compound, space group, theory, result, experiment
RuSSb, F-43m, PBE, calculated density 6.37 g/cm3; energy above the lowest-energy combination of other phases 194 meV atom⁻¹; E_coh 4.42 eV per atom; Fermi-level density of states 0.63 per eV per atom, "RuSSb (arsenopyrite type, P21/c): density 7.76 g/cm³ (298 K, X-ray density)"
Cl₄SSm₂, C2/c, PBE, calculated density 4.53 g/cm3; energy above the lowest-energy combination of other phases 14 meV atom⁻¹, -
Mg₄ZnZr₅, P4mm, r²SCAN, calculated density 4.69 g/cm3; energy above the lowest-energy combination of other phases -5 meV atom⁻¹; E_coh 3.75 eV per atom; Fermi-level density of states 0.61 per eV per atom, -
Cr₆SiZn, Pm-3, r²SCAN, calculated density 6.53 g/cm3; energy above the lowest-energy combination of other phases 150 meV atom⁻¹; E_coh 3.33 eV per atom; Fermi-level density of states 0.63 per eV per atom, -
LiMo3Se3, C2/m, r²SCAN, calculated density 5.79 g/cm3; energy above the lowest-energy combination of other phases 19 meV atom⁻¹; E_coh 4.44 eV per atom, -
CrSe₃Tb, Pnma, r²SCAN, calculated density 6.90 g/cm3; energy above the lowest-energy combination of other phases 42 meV atom⁻¹, -
Co₅H, P-1, r²SCAN, calculated density 8.90 g/cm3; E_coh 4.28 eV per atom; Fermi-level density of states 0.65 per eV per atom, -
AlNb₅Sn₂, I4/mcm, PBE, calculated density 8.11 g/cm3; energy above the lowest-energy combination of other phases -22 meV atom⁻¹; E_coh 5.82 eV per atom; Fermi-level density of states 0.62 per eV per atom, -
BaGeMg, P-6m2, r²SCAN, calculated density 4.15 g/cm3; E_coh 3.06 eV per atom; Fermi-level density of states 0.02 per eV per atom, "BaGeMg (anti-PbFCl type, P4/nmm): density 4.54 g/cm³ (directly measured density)"
Ba₂I₆Sr, P-6, r2SCAN+rVV10, calculated density 5.14 g/cm3; energy above the lowest-energy combination of other phases 19 meV atom⁻¹; E_coh 3.71 eV per atom, -
Mn₂S₄Sn, Cmmm, r2SCAN+rVV10, calculated density 4.28 g/cm3; energy above the lowest-energy combination of other phases 2 meV atom⁻¹; E_coh 4.09 eV per atom, Mn2S4Sn (tetragonal): density 4.15 g/cm³ (calculated from X-ray cell)
NaPd₄Si₄, I422, r²SCAN, calculated density 5.93 g/cm3; energy above the lowest-energy combination of other phases 18 meV atom⁻¹; E_coh 4.54 eV per atom; Fermi-level density of states 0.14 per eV per atom, -
Mn2O3, R-3, r2SCAN+U, calculated density 5.11 g/cm3; energy above the lowest-energy combination of other phases 22 meV atom⁻¹, "Mn2O3 (bixbyite, Tl2O3 type, Ia-3): density 5.032 g/cm³ (298 K, X-ray density)"
Al₃Mo₂Ti₄, P-31m, PBE, calculated density 5.36 g/cm3; energy above the lowest-energy combination of other phases 36 meV atom⁻¹; E_coh 5.22 eV per atom; Fermi-level density of states 0.79 per eV per atom, -
thortveitite-type Mn₂O₇P₂, C2/m, r2SCAN+U, calculated density 3.72 g/cm3; energy above the lowest-energy combination of other phases -30 meV atom⁻¹, "density 3.71 g/cm³ (monoclinic, 298 K)"
AuC₄FeK₂N₄, P2/m, r²SCAN, calculated density 3.02 g/cm3; energy above the lowest-energy combination of other phases 281 meV atom⁻¹; E_coh 4.94 eV per atom, -
α-FeNaO₂, R-3m, r2SCAN+U, calculated density 4.33 g/cm3; energy above the lowest-energy combination of other phases -53 meV atom⁻¹, FeNaO2 (phase not stated): density 4.05 g/cm³
CoF₆K₂Na, Immm, r2SCAN+U, calculated density 3.25 g/cm3, -
AgF₁₂Sb₂, P-1, r2SCAN+rVV10, calculated density 4.69 g/cm3; energy above the lowest-energy combination of other phases -19 meV atom⁻¹; E_coh 3.56 eV per atom, -
BRh₃Sn, P4/mbm, PBE, calculated density 10.24 g/cm3; energy above the lowest-energy combination of other phases -39 meV atom⁻¹; E_coh 5.75 eV per atom; Fermi-level density of states 0.18 per eV per atom, -
YPt5Al2, I4/mmm, r²SCAN, calculated density 14.70 g/cm3; energy above the lowest-energy combination of other phases -43 meV atom⁻¹; E_coh 6.10 eV per atom; Fermi-level density of states 0.20 per eV per atom, -
ZrMn6Ga6, Amm2, r²SCAN, calculated density 7.02 g/cm3; energy above the lowest-energy combination of other phases 64 meV atom⁻¹; E_coh 3.48 eV per atom; Fermi-level density of states 0.60 per eV per atom, -
Fe4Co3O2, I4/mmm, PBE, calculated density 7.39 g/cm3; energy above the lowest-energy combination of other phases 145 meV atom⁻¹; E_coh 4.93 eV per atom; Fermi-level density of states 0.81 per eV per atom, -
Na2BiAuO4, P-1, r²SCAN, calculated density 6.90 g/cm3; energy above the lowest-energy combination of other phases 40 meV atom⁻¹; E_coh 3.57 eV per atom, -
COsTc₂, P3m1, r²SCAN, calculated density 13.82 g/cm3; energy above the lowest-energy combination of other phases 18 meV atom⁻¹; E_coh 7.13 eV per atom; Fermi-level density of states 0.39 per eV per atom, -
GaSCl, I41md, PBE, calculated density 2.94 g/cm3; energy above the lowest-energy combination of other phases 15 meV atom⁻¹; E_coh 3.27 eV per atom, -
MnReRh₃, I4mm, r²SCAN, calculated density 13.16 g/cm3; energy above the lowest-energy combination of other phases 68 meV atom⁻¹; E_coh 5.64 eV per atom; Fermi-level density of states 0.87 per eV per atom, -
O₄SrU, R-3m, r²SCAN, calculated density 7.86 g/cm3; energy above the lowest-energy combination of other phases -64 meV atom⁻¹; E_coh 6.55 eV per atom, -
RbSe₂Y, R-3m, r2SCAN+rVV10, calculated density 4.57 g/cm3; E_coh 4.69 eV per atom, -
Sc5Al9Si4, C2/m, PBE, calculated density 3.09 g/cm3; energy above the lowest-energy combination of other phases 13 meV atom⁻¹; E_coh 4.36 eV per atom; Fermi-level density of states 0.35 per eV per atom, -
CCeMn, P4₂/mmc, r²SCAN, calculated density 6.63 g/cm3; energy above the lowest-energy combination of other phases 17 meV atom⁻¹; E_coh 5.16 eV per atom; Fermi-level density of states 0.70 per eV per atom, -
Lu(BF4)F2, I-4, r²SCAN, calculated density 4.84 g/cm3; E_coh 5.66 eV per atom, -